Calculated properties

According to r2SCAN meta-GGA, Ta$_3$Pt/a-HfO$_2$ (remark: a learned potential made the glass) has a vacuum WF of the gate electrode with the dielectric removed of 4.09 eV and a rigid work of separation of 3.67 J/m^2.
According to r2SCAN meta-GGA, crystalline TiWC$_2$/a-HfO$_2$, with 2 O/nm² at the interface (remark: a learned potential made the glass) has a vacuum WF of the gate electrode with the dielectric removed of 5.148 eV and a rigid work of separation of 3.314 J/m^2.
At the r2SCAN meta-GGA level, Pd$_3$Ni/a-HfSiO$_4$ (remark: a learned potential made the glass) shows a vacuum WF of the gate electrode with the dielectric removed of 4.861 eV and a rigid work of separation of 1.001 J/m^2.
According to r2SCAN meta-GGA, Y/a-HfSiO$_4$ (remark: a learned potential made the glass) has a vacuum WF of the gate electrode with the dielectric removed of 2.891 eV.
According to r2SCAN meta-GGA, Ag/a-HfO$_2$ (remark: a learned potential made the glass) has a vacuum WF of the gate electrode with the dielectric removed of 4.011 eV and a rigid work of separation of 0.515 J/m^2.
According to r2SCAN meta-GGA, Hf3Rh on amorphous HfO2 (remark: a learned potential made the glass) has a vacuum WF of the gate electrode with the dielectric removed of 3.56 eV and a rigid work of separation of 3.80 J/m^2.
According to r2SCAN meta-GGA, crystalline TaC on amorphous HfSiO4 with 2 O/nm² between them (remark: a learned potential made the glass) has a vacuum WF of the gate electrode with the dielectric removed of 5.490 eV and a rigid work of separation of 2.598 J/m^2.
At the r2SCAN meta-GGA level, Pt3Al on amorphous Al2O3 (remark: a learned potential made the glass) shows a vacuum WF of the gate electrode with the dielectric removed of 4.95 eV and a rigid work of separation of 1.53 J/m^2.
According to r2SCAN meta-GGA, Mo$_3$Si/a-HfO$_2$ (remark: a learned potential made the glass) has a vacuum WF of the gate electrode with the dielectric removed of 3.944 eV and a rigid work of separation of 2.147 J/m^2.
According to r2SCAN meta-GGA, crystalline CuIr/a-Al$_2$O$_3$, with 4.5 O/nm² at the interface (remark: a learned potential made the glass) has a vacuum WF of the gate electrode with the dielectric removed of 5.988 eV and a rigid work of separation of 1.740 J/m^2.
At the r2SCAN meta-GGA level, Re3Rh on amorphous ZrO2 (remark: a learned potential made the glass) shows a vacuum WF of the gate electrode with the dielectric removed of 4.528 eV and a rigid work of separation of 2.456 J/m^2.
At the r2SCAN meta-GGA level, crystalline NbScN$_2$/a-Al$_2$O$_3$, with 2 O/nm² at the interface (remark: a learned potential made the glass) shows a vacuum WF of the gate electrode with the dielectric removed of 4.704 eV and a rigid work of separation of 3.108 J/m^2.
At the r2SCAN meta-GGA level, largely disordered Zr$_3$Zn/a-Al$_2$O$_3$, with 7 O/nm² at the interface (remark: a learned potential made the glass) shows a vacuum WF of the gate electrode with the dielectric removed of 3.688 eV.
At the r2SCAN meta-GGA level, crystalline HfAlN$_2$/a-HfO$_2$, with 7 O/nm² at the interface (remark: a learned potential made the glass) shows a vacuum WF of the gate electrode with the dielectric removed of 5.824 eV.
According to r2SCAN meta-GGA, Ba$_3$Nb/a-ZrO$_2$ (remark: a learned potential made the glass) has a vacuum WF of the gate electrode with the dielectric removed of 2.410 eV.
According to r2SCAN meta-GGA, largely disordered Y$_3$Mo/a-Al$_2$O$_3$ (remark: a learned potential made the glass) has a vacuum WF of the gate electrode with the dielectric removed of 2.911 eV and a rigid work of separation of 4.700 J/m^2.